First-principles data

| formula | space group | method | result |
|---|---|---|---|
| KGaSiS₄ | C2, monoclinic | DFT (r2SCAN) | unit-cell volume (Z = 6) 1080 Å³ |
| SnCaHf₂O₆ | Amm2, orthorhombic | vdW-DF | conventional cell volume 294.0 Å³; number of formula units Z 2; volume per atom 14.70 Å³ |
| Sn₅Si | P3m1, trigonal | SevenNet-l3i5 (machine-learned potential) | volume of the conventional unit cell 199.9 Å³; number of atoms in the cell 6; volume per atom 33.31 Å³ |
| Cd₂Zn₂SeTe₃ | P-4m2, tetragonal | BEEF-vdW | conventional cell volume 255.2 Å³; number of formula units Z 1 |
| Sr3YScAs4 | P4/nmm | DFT (r2SCAN) | volume of the unit cell (Z = 2) 504.7 Å³; volume per atom 28.04 Å³ |
| Nb₄CuGaC₂ | P-6m2, hexagonal | SevenNet-0 (machine-learned potential) | unit cell volume 115.6 Å³; number of formula units Z 1; volume per atom 14.45 Å³ |
| Li4Ca(BO3)2 | Pnnm | hybrid DFT (HSE06) | unit-cell volume 258.2 Å³; number of atoms in the cell 26 |
| Au₅Sb₄ | I4/m, tetragonal | r2SCAN+rVV10 | unit cell volume (Z = 2) 435.1 Å³ |
| Ba3Pb2Si2 | Immm | PET-OMat-S (machine-learned potential) | unit cell volume 501.9 Å³; number of atoms in the cell 14 |
| Cd₃Zn₃SeTe₅ | P3m1, trigonal | DFT (LDA) | cell volume V 357.0 Å³; number of atoms in the cell 12 |
| CsCoPdAs2 | I-4m2 | DFT (r2SCAN) | conventional cell volume (10 atoms) 243.6 Å³ |
| Tl₃Sc₅O₁₂ | R-3, rhombohedral | DFT (r2SCAN) | unit cell volume (hexagonal axes) 1561 Å³; number of atoms in the cell 120 |
| perovskite YMO | - | r2SCAN+U | unit cell volume 227.6 Å³; number of atoms in the cell 20 |
| Sc₅Ir₄In | P4/mmm, tetragonal | PET-OMat-S (machine-learned potential) | unit cell volume (Z = 1) 182.7 Å³ |
| Ti₂MoAlC₂ | P6₃mc, hexagonal | DFT (r2SCAN) | cell volume 148.5 Å³; number of formula units Z 2; volume per atom 12.38 Å³ |
| hafnium titanate | Pmc2₁, orthorhombic | DFT (PBEsol) | unit cell volume 219.6 Å³; number of atoms in the cell 12 |